Simulation summary

We ran DFT-LDA on CoZnO2 (P-6m2) (remark: another spin order may be lower) and found that its net magnetic moment is 2.90 μB/formula unit.

We ran r2SCAN meta-GGA on Zn3FeO4 (I-42m) and found that its net magnetic moment is 0.00 μB/formula unit.

We ran DFT-LDA on Y6FeO12 (R-3) (remark: another spin order may be lower) and found that its net magnetic moment is 3.35 μB/formula unit.

When Fe3Co2Pt4 (C2/m) is calculated with r2SCAN meta-GGA, the net magnetic moment is 14.31 μB/formula unit.

We ran r2SCAN+U on Cs2CoPdF6 (P4/mmm) and found that its net magnetic moment is 0.00 μB/formula unit.

We ran r2SCAN+rVV10 on VCl3 (R-3) (remark: not the ground state) and found that its net magnetic moment is 0.00 μB/formula unit.

When Cs2ZnSnSe4 (C2/c) is calculated with r2SCAN+rVV10, the net magnetic moment is 0.00 μB/formula unit.

When NaSbTeO6 (P-31c) is calculated with r2SCAN meta-GGA, the net magnetic moment is 0.00 μB/formula unit.

When RbSbO3 (R-3) is calculated with optB86b-vdW, the net magnetic moment is 0.00 μB/formula unit.

We ran r2SCAN meta-GGA on CsYSiS4 (P212121) and found that its net magnetic moment is 0.00 μB/formula unit.

We ran r2SCAN+U on CaFeO3 (R3) and found that its net magnetic moment is 4.0 μB/formula unit.

When Cu7NiO4 (R-3m) is calculated with r2SCAN meta-GGA, the net magnetic moment is 1.00 μB/formula unit.

We ran r2SCAN+rVV10 on Cs5Sc4O8 (Cmmm) and found that its net magnetic moment is 0.00 μB/formula unit.

When BaSrCrBiS6 (F-43m) is calculated with LDA+U (remark: another spin order may be lower), the net magnetic moment is 3.21 μB/formula unit.

We ran r2SCAN+rVV10 on La6WO12 (R-3) and found that its net magnetic moment is 0.00 μB/formula unit.

When LiOsO2F2 (P-421m) is calculated with r2SCAN meta-GGA, the net magnetic moment is 0.00 μB/formula unit.

We ran rev-vdW-DF2 on cubic Zr2C (Fd-3m) and found that its net magnetic moment is 0.00 μB/formula unit.

When hcp PtH is calculated with r2SCAN meta-GGA, the net magnetic moment is 0.00 μB/formula unit.

We ran r2SCAN meta-GGA on RhPb (P63/mmc) and found that its net magnetic moment is 0.00 μB/formula unit.

We ran r2SCAN+rVV10 on BaLuCuSe3 (Cmcm) and found that its net magnetic moment is 0.00 μB/formula unit.

We ran LDA (VWN) on Co2AlSi (P4/mmm) and found that its net magnetic moment is 0.85 μB/formula unit.

When LiNdO2 (P21/c) is calculated with r2SCAN meta-GGA (remark: 4f moments left out), the net magnetic moment is 0.00 μB/formula unit.

We ran r2SCAN+rVV10 on CsTiTeSe (Cc) (remark: another spin order may be lower) and found that its net magnetic moment is 1.0 μB/formula unit.

When MgFeBO4 warwickite is calculated with r2SCAN meta-GGA, the net magnetic moment is 0.00 μB/formula unit.